Simulation summary

With r2SCAN+U, we obtain for hexagonal Cs2NaFeF6 a theoretical direct gap Eg^dir of 3.87 eV.

Calculations on Rb(H2SeO3)(HSeO3) [No. 19] (on the r2SCAN structure) with HSE06 with spin-orbit coupling yield a theoretical direct gap Eg^dir of 5.70 eV. In experiments on it, the optical gap is 4.84 eV (single crystal, 293 K, optical absorption edge).

Calculations on ordered Mg0.5Cd0.5Te [No. 8] with DFT-HSE06 yield a theoretical direct gap Eg^dir of 2.39 eV, a theoretical SOC-corrected band gap of 2.11 eV and a theoretical minimum direct band gap with spin-orbit coupling of 2.11 eV.

Calculations on Ba5GeSb2 [Pnma] with DFT-HSE06 yield a theoretical direct gap Eg^dir of 0.91 eV, a theoretical SOC-corrected band gap of 0.87 eV and a theoretical minimum direct band gap with spin-orbit coupling of 0.91 eV.